Computed values

r²SCAN+rVV10 predicts that BiCu₃SnS₄ (space group #8) has a unit-cell volume (Z = 2) of 418.0 Å³ and a volume per atom of 23.22 Å³.
hybrid DFT (HSE06) predicts that Sr₃Ir₂O₉ (space group #167) has a conventional cell volume (hexagonal axes, Z = 6) of 1105 Å³.
PET-OMAD-S (machine-learned potential) gives SiGe (space group I-4m2) a cell volume V of 255.2 Å³, a number of formula units Z of 6 and a volume per atom of 21.27 Å³.
DFT (r2SCAN) gives Cr₆TeO₁₂ (space group #148) a volume of the unit cell (hexagonal axes) of 669.8 Å³, a number of atoms in the cell of 57 and a volume per atom of 11.75 Å³.
MACE-MPA-0 (machine-learned potential) gives RbKTe₅ (space group #8) a unit cell volume (14 atoms) of 564.2 Å³ and a volume per atom of 40.30 Å³.
r²SCAN+rVV10 predicts that CsMnSb (space group P63/mmc) has a cell volume V of 228.1 Å³ and a number of atoms in the cell of 6.
r²SCAN+rVV10 gives Cs2ReSe4 (space group Pnma) a cell volume V of 985.0 Å³ and a number of formula units Z of 4.
DFT-PBEsol gives Pb₂SbNbO₆ (space group #38) a cell volume V (20 atoms) of 310.9 Å³.
DFT-PBEsol predicts that TaPbS₂ (space group #194) has a volume of the unit cell of 170.8 Å³ and a number of atoms in the cell of 8.
DFT (r2SCAN) gives fcc Ca a unit cell volume of 172.6 Å³ and a number of atoms in the cell of 4.
r²SCAN+rVV10 predicts that Tl₃PbCl₅ (space group #76) has a conventional cell volume of 1027 Å³ and a number of atoms in the cell of 36.
r²SCAN+D3(BJ) predicts that BiGaSO6 (space group P312) has a unit-cell volume (9 atoms) of 100.6 Å³ and a volume per atom of 11.18 Å³.
optB88-vdW gives 3C-SiC (space group #216) a cell volume V of 84.08 Å³ and a number of atoms in the cell of 8.
DFT-PBEsol gives Y6InBiO2 (space group Fm-3m) a unit cell volume of 849.8 Å³ and a number of atoms in the cell of 40.
r²SCAN+rVV10 predicts that In₅AlI₈ (space group #216) has a unit cell volume of 2575 Å³ and a number of formula units Z of 4.
DFT (r2SCAN) gives Ag₃O₄ (space group #14) a unit cell volume of 182.8 Å³ and a number of formula units Z of 2.
DFT-PBEsol gives Sb₂RuAlO₆ (space group #12) a unit cell volume (20 atoms) of 232.9 Å³ and a volume per atom of 11.64 Å³.
DFT (LDA) predicts that ScPt₂Ni (space group #123) has a cell volume V of 56.58 Å³ and a number of atoms in the cell of 4.
DFT (LDA) gives CdSnF₆ (space group #225) a cell volume V (32 atoms) of 558.2 Å³ and a volume per atom of 17.44 Å³.
DFT (r2SCAN) predicts that Sc2MnFeGe2C (space group Cm) has a cell volume (14 atoms) of 208.7 Å³ and a volume per atom of 14.91 Å³.
r²SCAN+rVV10 predicts that LiReO2F4 (space group P-421m) has a cell volume V (16 atoms) of 189.0 Å³.
r²SCAN+rVV10 predicts that K₃Sc₃Zr₂O₁₀ (space group #12) has a unit cell volume (36 atoms) of 550.8 Å³ and a volume per atom of 15.30 Å³.
DFT-PBE gives Pt₃PdGe₄ (space group #6) a cell volume (8 atoms) of 134.5 Å³ and a volume per atom of 16.82 Å³.
DFT (r2SCAN) gives Cs₂PdTe₂ (space group #71) a unit cell volume of 390.5 Å³ and a number of atoms in the cell of 10.
HSEsol gives NaBeAs (space group P-6m2) a unit-cell volume (3 atoms) of 56.28 Å³.
DFT (r2SCAN) predicts that Mg10Zn10Ge2Si18AsN39 (space group P1) has a unit cell volume (80 atoms) of 860.8 Å³ and a volume per atom of 10.76 Å³.
DFT (r2SCAN) predicts that Be₄UN₄ (space group #164) has a unit cell volume of 76.86 Å³, a number of formula units Z of 1 and a volume per atom of 8.540 Å³.
HSE06+D3 gives Cs₄Sb₂O₅ (space group #8) a cell volume (22 atoms) of 567.6 Å³ and a volume per atom of 25.80 Å³.
DFT (LDA) predicts that HfZr2S6 (space group P-3m1) has a cell volume of 162.0 Å³ and a number of atoms in the cell of 9.
revPBE predicts that gamma-ZrH has a conventional cell volume (4 atoms) of 52.96 Å³.
DFT-PBEsol predicts that Li₂PdO₂ (space group #71) has a volume of the conventional unit cell of 102.5 Å³ and a number of atoms in the cell of 10.
rSCAN gives Y₂CoPtC (space group #123) a unit cell volume of 87.32 Å³, a number of formula units Z of 1 and a volume per atom of 17.46 Å³.